crystal & symmetry & theory & result \\
\hline
Eu$_{3}$AsSe$_{2}$ & Immm & r2SCAN+rVV10 & band centre from the Fermi level (filled shells, As 4p) -1.40 eV; electrons per atom (filled shells, Se 4p) 4.6; band centre from the Fermi level (filled shells, Se 4p) -3.04 eV \\
Y$_{6}$AsTe$_{2}$Se$_{3}$ & C2/m & r2SCAN+rVV10 & band centre from the Fermi level (filled shells, Te 5s) -12.78 eV; electrons per atom (filled shells, Te 5p) 4.6; band centre from the Fermi level (filled shells, Te 5p) -4.35 eV; electrons per atom (filled shells, Se 4p) 4.6; band centre from the Fermi level (filled shells, Se 4p) -5.19 eV \\